DFT results

Task: estimate the PBE result for LaGeSi in P63/mmc.
Answer: conventional cell volume 140.8 Å³, number of atoms in the cell 6 and volume per atom 23.47 Å³

Task: estimate the PBEsol result for Hg2MgSe3 in Imm2.
Answer: unit cell volume (12 atoms) 334.6 Å³

Q: What does PBEsol give for ordered Hf0.875Zr0.125N in P-6m2?
A: The unit cell volume (16 atoms) is 182.3 Å³ and the volume per atom is 11.39 Å³.

Q: What does PET-OMat-S (machine-learned potential) give for BCOs in P-6m2?
A: The cell volume V (3 atoms) is 28.58 Å³.

Q: What does r2SCAN give for Cu2InBSe4 in I-42m?
A: The volume of the unit cell (Z = 2) is 326.2 Å³.

Task: estimate the PET-OMAD-S (machine-learned potential) result for trigonal F6GeK2.
Answer: cell volume (9 atoms) 128.3 Å³

Task: estimate the PBEsol result for Ga2SeTe3Zn in C2.
Answer: unit cell volume (28 atoms) 788.0 Å³

Q: What does PBEsol give for Ni2VS4 in I-42m?
A: The unit cell volume (14 atoms) is 269.4 Å³ and the volume per atom is 19.24 Å³.

Q: What does MACE-MPA-0 (machine-learned potential) give for Mg2O6SiTi in R3?
A: The volume of the unit cell (hexagonal axes) is 287.7 Å³ and the number of atoms in the cell is 30.

Task: estimate the EAM (force field) result for Ta4Mo in I4/m.
Answer: cell volume V (Z = 2) 174.9 Å³

Task: estimate the PET-OMat-S (machine-learned potential) result for GaAlN2 in I-42d.
Answer: volume of the unit cell 179.0 Å³ and number of formula units Z 4

Task: estimate the PBEsol result for Al2As2In3P3 in Imm2.
Answer: unit cell volume 486.2 Å³ and number of atoms in the cell 20

Task: estimate the SevenNet-l3i5+D3(BJ) (machine-learned potential) result for Al2Ca2Se5 in P-3m1.
Answer: cell volume V (9 atoms) 229.5 Å³

Task: estimate the MS2 result for Nd2Te3 in Pnma.
Answer: cell volume 637.2 Å³ and number of atoms in the cell 20

Q: What does r2SCAN+rVV10 give for La5S7 in C2/m?
A: The volume of the unit cell (Z = 2) is 642.0 Å³.

Task: estimate the BEEF-vdW result for Y2PdRh in P4/mmm.
Answer: unit cell volume 85.00 Å³, number of atoms in the cell 4 and volume per atom 21.25 Å³